Calculated properties

1. ZnBeS2 [P3m1], at 300 K: r²SCAN frequency below which phonons contribute 50% of κL in 100 nm grains 113 cm⁻¹, frequency below which phonons contribute 90% of κL in 100 nm grains 237 cm⁻¹
2. Fe2Sb3As [Pm]: r²SCAN n(As 4s) per atom summed over filled states 1.7, centroid of the occupied As 4s PDOS (EF = 0) -10.98 eV, n(As 4p) per atom summed over filled states 3.6, centroid of the occupied As 4p PDOS (EF = 0) -3.22 eV
3. LaCuTa2O7Br [P4/mmm]: HSE magnitude of the largest Cu magnetic moment within atomic spheres 0.70 Bohr magnetons
4. BaSr2Po3 [P-3m1]: r2SCAN+rVV10 n(Ba 5p) per atom summed over filled states 6.0, Ba 5p-band center vs. VBM (occupied states) -13.05 eV, n(Po 6p) per atom summed over filled states 5.4, Po 6p-band center vs. VBM (occupied states) -1.28 eV
5. La6ZnAl3 [P2_1/m]: r²SCAN average atomic basin volume of lanthanum from Bader analysis 27.4 Å3, average atomic basin volume of zinc from Bader analysis 29.6 Å3, average atomic basin volume of aluminum from Bader analysis 31.2 Å3
6. Cs4CdSb4As10 [C2]: HSE calculated VBM–CBM gap 1.6 eV
7. PtCu3Al6 [P3m1]: r²SCAN volume 15 Å3/atom
8. Mn2WO7 [C2/c]: r2SCAN+U+rVV10 formation energy -1.9 eV/atom
9. ordered Cd0.5Hg0.5S, (100)-oriented slab, ~10 Å thick ({110} of the parent cubic lattice): GGA-PBEsol conduction band minimum below the vacuum level 4.8 eV
10. YBO2S [Cmc2_1]: HSE volume 18 Å3/atom
11. film of Cu2CdGeTe4 (001) on Si (100): r2SCAN+rVV10 with HSE06 band edges VBO (film relative to the substrate) 0.45 eV, CBO (film relative to the substrate) -0.14 eV
12. Np(SeO3)2 [P2_1/c]: r2SCAN+U minimum selenium–oxygen bond distance d_min 1.68 angstrom, minimum neptunium–oxygen bond distance d_min 2.24 angstrom
13. Li3Np3TiS8 [R-3m]: r²SCAN saturation magnetization 0.43 T, spin polarization at EF 100 %
14. Ba2P2S6 [P2_1/c], Vac_{P}: HSE (+3/+1) CTL above the VBM 0.00 eV, (+3/+1) CTL below the CBM 4.29 eV
15. PbCdOS [P6_3mc]: r²SCAN volume 22 Å3/atom
16. Ti4Pd4Zn [I4/mmm]: r²SCAN ε2^inter(3 eV) 19, ε2^inter(5 eV) 9.0